Simulation summary

Q: What does DFT-r2SCAN give for the (001) surface of HoAu2 (I4/mmm) (ending in Au over Ho)?
A: The surface relaxation Δz of the outer Au atoms (relative to the slab center, outward positive) is -0.02 angstrom.

Q: What does r2SCAN shifted to the HSE06 gap give for FH5K2Si (I4mm)?
A: The RI at 589 nm (polarization ⊥ c) is 1.65 and the nc(589 nm) is 1.61.

Q: What does DFT-r2SCAN give for S4SnTi2 (C2/m)?
A: The mean atoms-in-molecules (AIM) basin volume for Ti is 9.1 Å^3, the mean atoms-in-molecules (AIM) basin volume for Sn is 25.5 Å^3 and the mean atoms-in-molecules (AIM) basin volume for S is 25.6 Å^3.

Q: What does DFT-r2SCAN give for Ru4ScTa3 (Pmmm)?
A: The Sc 3d PDOS at EF (states/eV/Sc atom) is 0.21, the Ta 5d PDOS at EF (states/eV/Ta atom) is 0.82 and the Ru 4d PDOS at EF (states/eV/Ru atom) is 0.78.

Q: What does DFT-r2SCAN give for SnO2 (Pbcn) (at 600 K)?
A: The 50% thermal conductivity accumulation frequency at 100 nm grain size is 95 1/cm and the 90% thermal conductivity accumulation frequency at 100 nm grain size is 236 1/cm.

Q: What does r2SCAN+rVV10 give for Ca4P2Te (I-42d) (evaluated at temperature T = 600 K)?
A: The force from third-order IFCs as % of that from second-order IFCs at classical thermal displacements is 24, the % of heat-carrying phonon scattering from 4ph processes is 12 and the percentage contribution of tunneling to thermal conductivity is 31.

Q: What does DFT-r2SCAN give for ordered Sn0.25Si0.25Ge0.5 (P3m1) (remark: without LO-TO splitting)?
A: The highest optical phonon frequency at Γ is 390 1/cm.

Q: What does vdW-DF2 give for BiCuSSi (R3m)?
A: The V/N is 26.5 Å³/atom.